Simulation summary

At the HSE06 level, tetragonal Cs₂EuI₄ (I4/mmm, #139) shows a theoretical VBM–CBM gap of 3.01 eV.
According to HSE06, Ag3HfH7 (Fmm2) has a theoretical VBM–CBM gap of 1.12 eV.
At the r²SCAN+rVV10 level, tetragonal Sn₄SbAs₂ (I-42m, #121) shows a theoretical VBM–CBM gap of 0.00 eV.
According to rev-vdW-DF2, orthorhombic C₁₂H₁₄Ru (P2₁2₁2₁, #19) (at 3 GPa) has a theoretical VBM–CBM gap of 2.91 eV.